r²SCAN run on Zn₄MnOS₄ (Cm) finished: field gradient Vzz (Mn) = -1.62 ×10²¹ V/m², field gradient's asymmetry (Mn) = 0.31, quadrupole coupling size (Mn) = 12.9 MHz, highest NQR line (Mn) = 3.80 MHz, field gradient Vzz (O) = -3.47 ×10²¹ V/m², field gradient's asymmetry (O) = 0.52
r²SCAN run on La₂ScMgO (P4/mmm) finished: field gradient Vzz (La) = -3.37 ×10²¹ V/m², field gradient's asymmetry (La) = 0.77, quadrupole coupling size (La) = 16.8 MHz, highest NQR line (La) = 3.37 MHz, field gradient Vzz (Sc) = -8.98 ×10²¹ V/m², field gradient's asymmetry (Sc) = 0.00
r²SCAN run on ScSnTaO₆ (P4₂nm) finished: field gradient Vzz (Ta) = 14.3 ×10²¹ V/m², field gradient's asymmetry (Ta) = 1, quadrupole coupling size (Ta) = 1099 MHz, highest NQR line (Ta) = 210 MHz
r²SCAN run on TiWC₂ (R3̄m) finished: field gradient Vzz (C) = -0.15 ×10²¹ V/m², field gradient's asymmetry (C) = 0.00
r²SCAN run on La₂Rh₃PtSn₄ (P4̄m2) finished: field gradient Vzz (La) = 4.15 ×10²¹ V/m², field gradient's asymmetry (La) = 0.01, quadrupole coupling size (La) = 20.7 MHz, highest NQR line (La) = 4.43 MHz
r²SCAN run on CaSnO3 (Imma) finished: field gradient Vzz (Ca) = -2.90 ×10²¹ V/m², field gradient's asymmetry (Ca) = 0.50, quadrupole coupling size (Ca) = 2.86 MHz, highest NQR line (Ca) = 0.598 MHz, field gradient Vzz (Sn) = -1.70 ×10²¹ V/m², field gradient's asymmetry (Sn) = 0.28
r²SCAN run on Sc₂ZnB₂ (Cmmm) finished: field gradient Vzz (Sc) = -0.92 ×10²¹ V/m², field gradient's asymmetry (Sc) = 0.31, quadrupole coupling size (Sc) = 4.88 MHz, highest NQR line (Sc) = 1.03 MHz, field gradient Vzz (Zn) = -1.39 ×10²¹ V/m², field gradient's asymmetry (Zn) = 0.13
r2SCAN+rVV10 run on TiTa₂Se₂S₄ (P3m1) finished: field gradient Vzz (Ti) = -5.33 ×10²¹ V/m², field gradient's asymmetry (Ti) = 0.00, quadrupole coupling size (Ti) = 31.8 MHz, highest NQR line (Ti) = 6.82 MHz
r2SCAN+rVV10 run on NaCaBr₃ (R3̄) finished: field gradient Vzz (Na) = 0.134 ×10²¹ V/m², field gradient's asymmetry (Na) = 0.00, quadrupole coupling size (Na) = 0.336 MHz, highest NQR line (Na) = 0.168 MHz, field gradient Vzz (Ca) = 0.182 ×10²¹ V/m², field gradient's asymmetry (Ca) = 0.00
r²SCAN run on Ta₅RuRh₄ (P4/mmm) finished: field gradient Vzz (Ru) = 6.72 ×10²¹ V/m², field gradient's asymmetry (Ru) = 0.00, quadrupole coupling size (Ru) = 74.7 MHz, highest NQR line (Ru) = 22.4 MHz
r²SCAN run on Zr₃BBi (Cmcm) finished: field gradient Vzz (B) = 0.26 ×10²¹ V/m², field gradient's asymmetry (B) = 0.20, quadrupole coupling size (B) = 0.259 MHz, highest NQR line (B) = 0.131 MHz, field gradient Vzz (Bi) = 12.3 ×10²¹ V/m², field gradient's asymmetry (Bi) = 0.38
r²SCAN run on MnGaGe (P4/nmm) finished: field gradient Vzz (Mn) = -0.82 ×10²¹ V/m², field gradient's asymmetry (Mn) = 0.00, quadrupole coupling size (Mn) = 6.55 MHz, highest NQR line (Mn) = 1.96 MHz, field gradient Vzz (Ga) = -6.27 ×10²¹ V/m², field gradient's asymmetry (Ga) = 0.00
r2SCAN+rVV10 run on C₆H₁₆N₂O₆P₂Pb (C2/c) finished: field gradient Vzz (N) = -8.56 ×10²¹ V/m², field gradient's asymmetry (N) = 0.07, quadrupole coupling size (N) = 4.23 MHz, highest NQR line (N) = 3.24 MHz, field gradient Vzz (Pb) = -18.1 ×10²¹ V/m², field gradient's asymmetry (Pb) = 0.09
r²SCAN run on Rh2ZrGa (I4/mmm) finished: field gradient Vzz (Rh) = 2.04 ×10²¹ V/m², field gradient's asymmetry (Rh) = 0.00, field gradient Vzz (Zr) = -0.63 ×10²¹ V/m², field gradient's asymmetry (Zr) = 0.00, quadrupole coupling size (Zr) = 2.70 MHz, highest NQR line (Zr) = 0.809 MHz
r2SCAN+rVV10 run on CdS (P42/mnm) finished: field gradient Vzz (Cd) = 5.15 ×10²¹ V/m², field gradient's asymmetry (Cd) = 0.27, field gradient Vzz (S) = -2.18 ×10²¹ V/m², field gradient's asymmetry (S) = 0.45, quadrupole coupling size (S) = 3.65 MHz, highest NQR line (S) = 1.89 MHz
r²SCAN run on BaYNi₂P₂ (P3̄m1) finished: field gradient Vzz (Ni) = 3.88 ×10²¹ V/m², field gradient's asymmetry (Ni) = 0.00, quadrupole coupling size (Ni) = 15.2 MHz, highest NQR line (Ni) = 7.60 MHz, field gradient Vzz (P) = -1.19 ×10²¹ V/m², field gradient's asymmetry (P) = 0.00
r2SCAN+rVV10 run on Ba₂SrSiO (P4/mmm) finished: field gradient Vzz (Ba) = -12.1 ×10²¹ V/m², field gradient's asymmetry (Ba) = 0.02, quadrupole coupling size (Ba) = 69.2 MHz, highest NQR line (Ba) = 34.6 MHz, field gradient Vzz (Sr) = -10.3 ×10²¹ V/m², field gradient's asymmetry (Sr) = 0.00
r2SCAN+rVV10 run on ZnSnSb₂ (P4̄m2) finished: field gradient Vzz (Sb) = -27.2 ×10²¹ V/m², field gradient's asymmetry (Sb) = 0.56, quadrupole coupling size (Sb) = 357 MHz, highest NQR line (Sb) = 101 MHz
r²SCAN run on Sc₅Co₂ (C2/c) finished: field gradient Vzz (Co) = 6.59 ×10²¹ V/m², field gradient's asymmetry (Co) = 0.47, quadrupole coupling size (Co) = 66.9 MHz, highest NQR line (Co) = 14.0 MHz
r2SCAN+rVV10 run on TlLa₂AgS₄ (Cmcm) finished: field gradient Vzz (Tl) = 7.60 ×10²¹ V/m², field gradient's asymmetry (Tl) = 0.00, field gradient Vzz (Ag) = -1.54 ×10²¹ V/m², field gradient's asymmetry (Ag) = 0.34, field gradient Vzz (La) = 3.06 ×10²¹ V/m², field gradient's asymmetry (La) = 0.55
r²SCAN run on SrAl (Cmcm) finished: field gradient Vzz (Sr) = 0.28 ×10²¹ V/m², field gradient's asymmetry (Sr) = 0.30, quadrupole coupling size (Sr) = 2.03 MHz, highest NQR line (Sr) = 0.336 MHz, field gradient Vzz (Al) = -1.56 ×10²¹ V/m², field gradient's asymmetry (Al) = 0.11
r²SCAN run on MoO3 (Pm-3m) finished: field gradient Vzz (Mo) = 0.00 ×10²¹ V/m², field gradient Vzz (O) = 2.61 ×10²¹ V/m², field gradient's asymmetry (O) = 0.00, quadrupole coupling size (O) = 1.62 MHz, highest NQR line (O) = 0.485 MHz
r²SCAN run on Pb3MgNb2O9 (Cm) finished: field gradient Vzz (Mg) = -1.08 ×10²¹ V/m², field gradient's asymmetry (Mg) = 0.29, quadrupole coupling size (Mg) = 5.20 MHz, highest NQR line (Mg) = 1.54 MHz, field gradient Vzz (Nb) = 9.56 ×10²¹ V/m², field gradient's asymmetry (Nb) = 0.21
r²SCAN run on Ru₂RhPt (P4mm) finished: field gradient Vzz (Rh) = 0.69 ×10²¹ V/m², field gradient's asymmetry (Rh) = 0.00
r²SCAN run on Y₂SiB₃ (Fmmm) finished: field gradient Vzz (Si) = -1.46 ×10²¹ V/m², field gradient's asymmetry (Si) = 0.27
r²SCAN run on KErW2O8 (C2/c) finished: field gradient Vzz (K) = 0.77 ×10²¹ V/m², field gradient's asymmetry (K) = 0.09, quadrupole coupling size (K) = 1.12 MHz, highest NQR line (K) = 0.561 MHz, field gradient Vzz (W) = 29.8 ×10²¹ V/m², field gradient's asymmetry (W) = 0.82
r2SCAN+rVV10 run on Cu2MnSiTe4 (I-42m) finished: field gradient Vzz (Cu) = -0.59 ×10²¹ V/m², field gradient's asymmetry (Cu) = 0.02, quadrupole coupling size (Cu) = 3.14 MHz, highest NQR line (Cu) = 1.57 MHz, field gradient Vzz (Mn) = 2.30 ×10²¹ V/m², field gradient's asymmetry (Mn) = 0.01
r2SCAN+rVV10 run on RbLiIn2I8 (P-3) finished: field gradient Vzz (Rb) = -0.04 ×10²¹ V/m², field gradient's asymmetry (Rb) = 0.00, quadrupole coupling size (Rb) = 0.129 MHz, highest NQR line (Rb) = 0.064 MHz, field gradient Vzz (Li) = 0.00 ×10²¹ V/m², field gradient Vzz (In) = -0.34 ×10²¹ V/m²
r²SCAN run on Y₅ScIr₆ (Cmmm) finished: field gradient Vzz (Sc) = -0.87 ×10²¹ V/m², field gradient's asymmetry (Sc) = 0.23, quadrupole coupling size (Sc) = 4.64 MHz, highest NQR line (Sc) = 0.990 MHz
r²SCAN run on InAl₃N₄ (Cm) finished: field gradient Vzz (In) = -4.39 ×10²¹ V/m², field gradient's asymmetry (In) = 0.67, quadrupole coupling size (In) = 81.9 MHz, highest NQR line (In) = 13.1 MHz
r2SCAN+U+rVV10 run on RbTlCoBr₄ (P2₁/m) finished: field gradient Vzz (Co) = 1.04 ×10²¹ V/m², field gradient's asymmetry (Co) = 0.48, quadrupole coupling size (Co) = 10.6 MHz, highest NQR line (Co) = 2.21 MHz
r²SCAN run on LaNiRhSb₂ (P4/nmm) finished: field gradient Vzz (La) = -0.47 ×10²¹ V/m², field gradient's asymmetry (La) = 0.00, quadrupole coupling size (La) = 2.36 MHz, highest NQR line (La) = 0.506 MHz, field gradient Vzz (Rh) = -6.00 ×10²¹ V/m², field gradient's asymmetry (Rh) = 0.00